Q: What does r²SCAN give for a (100) film of WRh2Co (about 8 Å thick ({0001} on the underlying hexagonal axes), with Mo for the outermost Co) (remark: doubtful)?
A: The vacuum work function is 5.24 eV.

Task: estimate the BEEF-vdW result for NiMoSb₂ [P6₃/mmc].
Answer: density of electronic states g(E) within roughly 0.2 eV on either side of the Fermi level 0.510 states/eV per atom

Q: What does r2SCAN+rVV10 with HSE06 band edges give for Ta(110) on ZrGeO₄(001), coincidence cell 2 (remark: this method failed a lab check: a barrier's change between two metals on one substrate)?
A: The n-SBH is 1.32 eV and the p-SBH is 4.50 eV.

Task: estimate the r2SCAN with spin–orbit coupling result for FeAs [P6₃/mmc].
Answer: magnetocrystalline anisotropy energy 0.28 meV per magnetic atom

Task: estimate the r²SCAN result for MoFe₃B₄ [Pmmn].
Answer: formation energy -0.30 eV atom⁻¹

Task: estimate the r²SCAN result for Ni₃Rh₃Ga₂ [Pmmm].
Answer: occupation n_3d per Ni atom 8.7, Ni 3d-band center vs. EF (occupied states) -1.95 eV, occupation n_4d per Rh atom 8.4, Rh 4d-band center vs. EF (occupied states) -2.82 eV, occupation n_4s per Ga atom 1.1 and Ga 4s-band center vs. EF (occupied states) -7.65 eV

Task: estimate the HSE06 result for the Y 3d5/2 core level of orthorhombic YF₃ [Pnma].
Answer: VBM-referenced binding energy (BE) 152.72 eV

Task: estimate the r2SCAN+rVV10 result for In₄Se₃ [Pnnm] (at T = 300 K).
Answer: intragrain lattice thermal conductivity along a for a grain size of 100 nm 0.47 W/m-K, lattice contribution to the thermal conductivity along b within one grain of size 100 nm 0.44 W/m-K and κL ∥ c (within one 100 nm grain) 0.92 W/m-K

Q: What does r2SCAN+rVV10 give for NaCu₂SbCl₆ [R3̄]?
A: The calculated electronic band gap is 2.14 eV.

Task: estimate the HSE06 with spin–orbit coupling result for n-type carriers in Ca₂Nb₂O₇ [Fd3̄m].
Answer: S (900 K, doping 1e+18 cm⁻³) -702 uV/K, S (900 K, doping 1e+19 cm⁻³) -504 uV/K, S (900 K, doping 1e+20 cm⁻³) -311 uV/K and S (900 K, doping 1e+21 cm⁻³) -151 uV/K

Task: estimate the AM05 result for Ga₄PNAs₂ [Pm].
Answer: calculated electronic band gap 0.00 eV

Task: estimate the HSE06 result for Ag₂CuZnF₆ [P2₁/c].
Answer: clamped-ion dielectric permittivity ε(∞) 2.71, index of refraction 1.65, birefringence Δn 0.033, below-gap reflectance 0.060 and high-frequency polarizability α∞ 10.8 Å³ per formula unit